First-principles data

Compound; Symmetry; Theory; Result
CoZrP2; P4/nmm; SevenNet-0 (machine-learned potential); "unit cell volume 115.7 Å³; number of atoms in the cell 8; volume per atom 14.47 Å³"
Ti4WIn3; P4/mmm, tetragonal; PBEsol; "unit cell volume 143.0 Å³; number of formula units Z 1"
Li3CoC4; Immm, orthorhombic; HSEsol; "volume of the unit cell 157.1 Å³; number of atoms in the cell 16"
HfRuN; Pm; PBEsol; unit cell volume (12 atoms) 155.8 Å³
NbWAs2P2; Cm, monoclinic; PET-OMat-S (machine-learned potential); "unit cell volume (Z = 2) 202.6 Å³; volume per atom 16.88 Å³"
Ge3Si; Pmma, orthorhombic; SOGGA11; "cell volume 175.5 Å³; number of atoms in the cell 8; volume per atom 21.94 Å³"
ZrTaRu2; P4/mmm; LDA; "unit cell volume 63.38 Å³; number of atoms in the cell 4; volume per atom 15.84 Å³"
RhPb2; I4/mcm, tetragonal; PET-OMAD-S (machine-learned potential); "cell volume 259.7 Å³; number of formula units Z 4; volume per atom 21.64 Å³"
HfIr2B2; I4/mmm, tetragonal; r2SCAN+rVV10; unit cell volume (Z = 2) 122.2 Å³
Sc6PdAs2S3; C2/m, monoclinic; r²SCAN; "volume of the unit cell 456.7 Å³; number of formula units Z 2"
K2Au2I3F3; Fmm2; SevenNet-0 (machine-learned potential); "cell volume V 1390 Å³; number of atoms in the cell 40"
rocksalt BaO; Fm-3m, cubic; HSE06; "unit cell volume 169.3 Å³; number of atoms in the cell 8"
Na2AcLuTe4; P2/m; PBEsol; conventional cell volume (8 atoms) 262.2 Å³
In3Al2N5; R3m, rhombohedral; PET-OMat-S (machine-learned potential); "volume of the unit cell (hexagonal axes, 30 atoms) 415.2 Å³; volume per atom 13.84 Å³"
C3FN; P21/m, monoclinic; r2SCAN+D4+SOC; volume of the conventional unit cell (Z = 2) 151.2 Å³
SnC2O6; C2; PBEsol; "cell volume 177.9 Å³; number of formula units Z 2"